| formula | space group | method | magnon band width [meV] |
|---|---|---|---|
| EuScSb | I4/mmm | r²SCAN+U | 23 |
| HfNi5 | Cmmm | DFT-r2SCAN | 374 |